First-principles data

Compound; Symmetry; System; Method; Result
NiPtCu6; I4mm; 1 + 1 superlattice; DFT (PBEsol); density of states within about 0.4 eV of the Fermi level 0.416 states/eV per atom
rhombohedral SbScSe3; R3m, no. 160; F-for-Se substitution (F_Se), 3a (0, 0, 0.38), allowed μi giving the lowest defect ΔHf; r²SCAN+rVV10 with HSE06 band edges; formation energy with Fermi level in mid gap 1.28 eV
rhombohedral ordered Ge0.5Si0.5As; R3m, no. 160; -; r²SCAN+rVV10; volume 23.4 Å³ per atom
orthorhombic Ir2TcW; Cmcm, no. 63; -; DFT (r2SCAN); "permittivity at 633 nm (ε1) 18; permittivity at 633 nm (ε2) 30"
monoclinic Cu2S3Y; C2/m, no. 12; -; DFT (r2SCAN); "field gradient Vzz (Y) -5.45 ×10²¹ V/m²; field gradient's asymmetry (Y) 0.36"
triclinic C15H19CuN3O2; P-1, no. 2; -; r²SCAN+rVV10; energy of formation -0.11 eV per atom
cubic HfMgPtZn; F-43m, no. 216; at 15 gigapascals; WC; lowest optical phonon at the zone centre (negative if imaginary) 126.4 cm⁻¹
monoclinic Co3O14P4Pb; P21/c, no. 14; -; r²SCAN+U; distance to the next valence band of its spin 0.03 eV